Within PBE0, gadolinium orthoferrite perovskite is found to have a C33 of 310 GPa, a C44 of 94.3 GPa and a C66 of 119 GPa. Within HSE06+D3, hashemite (barium chromate) is found to have a C33 of 110 GPa, a C44 of 2.1 GPa and a C66 of 18.3 GPa. Within PBEsol, Zn4STe3 (R3m) is found to have a C33 of 102.2 GPa, a C44 of 21.66 GPa, a ν_VRH of 0.301, a longitudinal acoustic velocity (polycrystalline average) of 4.005 km/s, a transverse acoustic velocity vT in polycrystalline form of 2.136 km/s and a Debye temperature from elastic wave velocities of 240.8 K. Ba2TaGeO6 (P4/mmm) (on the lattice of Ba2TaSnO6) was studied in HSE06, where its C33 equals 95.85 GPa, its C44 equals 79.81 GPa, its ν_VRH equals 0.162, its longitudinal acoustic velocity (polycrystalline average) equals 5.029 km/s, its transverse acoustic velocity vT in polycrystalline form equals 3.193 km/s and its Debye temperature from elastic wave velocities equals 428.8 K.